DFT results

Task: estimate the DFT (PBEsol) result for neutral V_N in TiNb₃CN₃ (space group Pm3̄m, #221) (32-atom cell).
Answer: density of states within about 0.4 eV of the Fermi level 0.452 states/eV per atom

Task: estimate the r2SCAN meta-GGA result for neutral V_Y in YRuIn₅ (space group P4/mmm, #123) (28-atom cell).
Answer: density of states within about 0.4 eV of the Fermi level 0.469 states/eV per atom

Task: estimate the MS2 result for Ga_Ge in Mn₃Ge (space group P6₃/mmc, #194) (25% Ga).
Answer: density of states within about 0.4 eV of the Fermi level 0.877 states/eV per atom, spin polarisation near the Fermi level 6.77 %, net spin moment of the cell 19.28 μB and largest spin moment on one atom 1.633 μB

Task: estimate the DFT (PBEsol) result for Ta_Sc in B1 scandium monoselenide (1 in 16).
Answer: density of states within about 0.4 eV of the Fermi level 0.616 states/eV per atom

Task: estimate the r2SCAN meta-GGA result for MgYNi4 (space group F-43m).
Answer: density of states within about 0.4 eV of the Fermi level 0.799 states/eV per atom

Q: What does HSE06 hybrid DFT give for Re_Nb in L12 NbRu₃ (1 in 8)?
A: The density of states within about 0.4 eV of the Fermi level is 0.800 states/eV per atom.

Q: What does DFT (PBEsol) give for Ni_Co (next to 7 Si and 1 V) in VCo₂Si₃ (space group R3m, #160) (1 in 8)?
A: The density of states within about 0.4 eV of the Fermi level is 0.403 states/eV per atom.

Task: estimate the DFT (PBEsol) result for neutral V_Ga (10-fold site) in YGa₃Al₂ (space group P3̄m1, #164) (36-atom cell) (remark: doubtful).
Answer: density of states within about 0.4 eV of the Fermi level 0.396 states/eV per atom

Task: estimate the HSE12s result for Rh₄Co₆NiRu (space group P1̄, #2).
Answer: density of states within about 0.4 eV of the Fermi level 0.344 states/eV per atom, spin polarisation near the Fermi level -30.87 % and largest spin moment on one atom 2.373 μB

Q: What does HSE06 hybrid DFT give for Sc8FeRuCo2 (space group P21212) (2 + 2 superlattice)?
A: The density of states within about 0.4 eV of the Fermi level is 0.681 states/eV per atom.

Q: What does TASK give for lanthanum hexaboride (LaB₆) (space group Pm3̄m, #221)?
A: The density of states within about 0.4 eV of the Fermi level is 0.120 states/eV per atom.

Task: estimate the DFT (PBEsol) result for nickel titanium (TiNi) (space group P4/nmm, #129).
Answer: density of states within about 0.4 eV of the Fermi level 1.189 states/eV per atom

Task: estimate the LAK result for Ag₃Au₃Sn₂ (space group Pmm2, #25) (1 + 1 superlattice).
Answer: density of states within about 0.4 eV of the Fermi level 0.279 states/eV per atom

Task: estimate the r2SCAN meta-GGA result for In₄Sb (space group P3̄m1, #164) (remark: doubtful: differences from other cells or methods may come from unequal k-meshes, smearings or other settings).
Answer: density of states within about 0.4 eV of the Fermi level 0.440 states/eV per atom

Q: What does WC give for Lu_Ag (site 2 of 2) in 4H-elemental silver (space group P6₃/mmc, #194) (1 in 36) (remark: doubtful)?
A: The density of states within about 0.4 eV of the Fermi level is 0.281 states/eV per atom.

Task: estimate the r2SCAN meta-GGA result for In5Sn3 (space group P4/mmm).
Answer: density of states within about 0.4 eV of the Fermi level 0.446 states/eV per atom